DFT results

formula, space group, case, method, remark, result
TiCu9, "C2/m, #12", -, DFT-PBEsol, -, E_f -0.03 eV per atom
Y2Cu4Ga3Si, "P-4m2, #115", -, DFT-r2SCAN, -, Ga 4p electron count per atom (filled states) 2.6; centroid of the occupied Ga 4p PDOS (E_F = 0) -2.84 eV; Si 3p electron count per atom (filled states) 3.1; centroid of the occupied Si 3p PDOS (E_F = 0) -3.69 eV
TmCr4Al8, I4/mmm, "(110) surface, ending in half a plane of Cr over 2 Al", DFT-r2SCAN, -, E_surf 1.78 J m-2
ScMo5, C2/m, at 12 GPa, PBEsol+DMFT, -, maximum PM-phase persistent d-shell moment 0.092 Bohr magnetons; max. instantaneous d moment 1.754 Bohr magnetons; quasi-particle mass in units of the bare band mass 1.079
ScRuPtAl, Pmmm, -, DFT-r2SCAN, -, ρλ along the worst axis 36.6 ×10⁻¹⁶ Ω m²
NH4Eu(SO4)2, "P21/c, #14", -, r²SCAN+rVV10, -, magnetization M 0.38 μB per atom
CeAgCl6, "P21/c, #14", -, r²SCAN+U, -, largest local moment 0.37 Bohr magnetons; saturation magnetic polarisation J_s 0.00 T; energetic preference for ferromagnetism over the lowest-lying alternative ordering -2 meV per magnetic atom
NbN (100) (Fm-3m) on a Rb2HgO2 (001) (I4/mmm) substrate, -, -, r²SCAN+rVV10, this method failed a lab check: work of separation, interface separation energy 0.323 J m-2